## BaHgGe2Se6 in P1
r2SCAN+rVV10 results
volume of the unit cell: 276.1 Å³
number of formula units Z: 1

## nickel rhodium telluride Ni2RhTe3 in P21/m
r2SCAN+rVV10 results
volume of the conventional unit cell: 254.4 Å³
number of formula units Z: 2

## alpha-SnO in P4/nmm
DFT (LDA) results
cell volume V: 67.84 Å³
number of formula units Z: 2
volume per atom: 16.96 Å³

## Rb2Mg(SeO4)2·6H2O in P21/c
DFT (r2SCAN) results
unit-cell volume (Z = 2): 721.1 Å³

## CoRhCl6 in R-3
MACE-MPA-0 (machine-learned potential) results
cell volume (hexagonal axes, 24 atoms): 471.3 Å³
volume per atom: 19.64 Å³

## BaSrZnWO6 in I-4
DFT (r2SCAN) results
volume of the conventional unit cell: 260.0 Å³
number of atoms in the cell: 20
volume per atom: 13.00 Å³

## Nb3W6Ta2Mo intermetallic in Immm
DFT (r2SCAN) results
volume of the unit cell (Z = 2): 397.9 Å³

## lanthanum disilicide (LaSi2) in I4/mmm
DFT-PBEsol results
cell volume V (Z = 2): 146.9 Å³
volume per atom: 24.49 Å³